Calculated properties

Crystal, Space group, System, Theory, Sommerfeld coefficient γ [mJ/(mol K²)], experiment
Ta2MoWN4, "Amm2, #38", -, PBEsol+DMFT, 7.328, -
MnP-type palladium monosilicide (PdSi), -, -, PBEsol+DMFT, 1.100, -
NbBSe, "R-3m, #166", -0.75% uniaxial strain along [1-100], PBEsol+DMFT, 1.779, -
Y6CoBiSb, "P-6, #174", +1% biaxial strain in the (10-10) plane, PBEsol+DMFT, 36.000, -
RuCo3Ni4Ge4, P3m1, -, PBEsol+DMFT, 39.70, -
Ti4ZnInO2, "P-6m2, #187", +2.4% biaxial strain in the (10-10) plane, PBEsol+DMFT, 22.200, -
NiCu5(11-20) surface, "P-3m1, #164", 3.8 Å film, PBEsol+DMFT, 13.404, -
V6CuAg3, Amm2, -, PBEsol+DMFT, 29.91, -
Fe8InGaAl6, Fmmm, -, PBEsol+DMFT, 103.41, -
V2Ga, "I4/mmm, #139", -, PBEsol+DMFT, 8.454, -
fluorite-type cobalt disilicide (CoSi2), -, -1% biaxial strain in the (111) plane, PBEsol+DMFT, 2.556, unstrained CoSi2 (Fm-3m): Sommerfeld coefficient 3.69 mJ/(mol K²) (low-temperature specific heat)
Ru3Ag2Co7, "P3m1, #156", -, PBEsol+DMFT, 144.6, -
HfSc3Co2, Fmm2, -, PBEsol+DMFT, 21.384, -
ScCo2Ag, P4/mmm, -, PBEsol+DMFT, 46.72, -
SrFeB(100) surface, "P4/nmm, #129", 3.7 Å film, PBEsol+DMFT, 6.378, -
Ta6NiPt, "Pm-3, #200", -, PBEsol+DMFT, 15.088, -
W2Fe3Si(10-10) surface, "P63/mmc, #194", 4.1 Å film, PBEsol+DMFT, 64.14, -
Pt4AuNi5, "P4/mmm, #123", -, PBEsol+DMFT, 69.56, -
Ni9AuSn2, "P4/mmm, #123", -, PBEsol+DMFT, 71.65, -
FeV2Si2, "P4/mbm, #127", -, PBEsol+DMFT, 56.20, -
Mg4NiPdAl2, "P-6m2, #187", 1 + 1 superlattice, PBEsol+DMFT, 6.456, -
Ba2NiPtSe6, P-3m1, -, PBEsol+DMFT, 7.06, -
TiNbV2N4, "P4/mmm, #123", -2% biaxial strain in the (110) plane, PBEsol+DMFT, 41.040, -
V2Te, P4/nmm, -, PBEsol+DMFT, 9.573, -
Ca2Fe2N3, C2/m, -2.4% uniaxial strain along [010], PBEsol+DMFT, 23.989, -
B11 TiAu, P4/nmm, -1% biaxial strain in the (001) plane, PBEsol+DMFT, 2.890, -
Ta2Cr3C2N3, "P3m1, #156", on the lattice of Ta2Mo3C2N3, PBEsol+DMFT, 12.71, -
vanadium ditelluride (VTe2), "P63mc, #186", -, PBEsol+DMFT, 17.163, -
Zr2NbCo2, "Immm, #71", -, PBEsol+DMFT, 10.785, -
WMo2O8, "P-3m1, #164", +2% biaxial strain in the (001) plane, PBEsol+DMFT, 11.02, -
HfTi6Sn4, R-3m, -, PBEsol+DMFT, 37.66, -
rock-salt VN, Fm-3m, at 8 GPa, PBEsol+DMFT, 5.610, "VN (B1, Fm-3m) at ambient pressure: Sommerfeld coefficient 8.6 mJ/(mol K²) (low-temperature specific heat)"